We ran PBE on NdMg7 (space group Pmmn) (remark: 4f moments left out) and found that its net moment is 0.00 μB per atom.
When hexagonal Sn₂Ca (space group P6₃mc, hexagonal) is calculated with r2SCAN, the net moment is 0.00 μB per atom.
When orthorhombic EuLi₂Ge (space group Pmmn, orthorhombic) is calculated with r2SCAN, the net moment is 1.75 μB per atom.
When rhombohedral Cr₂Be₃F₁₂ (space group R3̄, rhombohedral) is calculated with r2SCAN+U+rVV10, the net moment is 0.18 μB per atom.
We ran r2SCAN on MgPdO3 (space group R-3) and found that its net moment is 0.00 μB per atom.
We ran r2SCAN on orthorhombic OsNiO₄ (space group Cmcm, orthorhombic) and found that its net moment is 0.00 μB per atom.
When cubic In₃MnAs₄ (space group P4̄3m, cubic) is calculated with PBE, the net moment is 0.50 μB per atom.
When Na2ZnSiS4 (space group Pc) is calculated with HSEsol, the net moment is 0.00 μB per atom.
When AgYF4 (space group I4/mcm) is calculated with r2SCAN, the net moment is 0.00 μB per atom.
When monoclinic LaBaBr₅ (space group P2₁/m, monoclinic) is calculated with r2SCAN+rVV10, the net moment is 0.00 μB per atom.
When orthorhombic AlZn₂SbSe₂ (space group Imm2, orthorhombic) is calculated with HSE06, the net moment is 0.00 μB per atom.
When cubic Na₃₂O₁₅ (space group Im3̄m, cubic) is calculated with r2SCAN, the net moment is 0.00 μB per atom.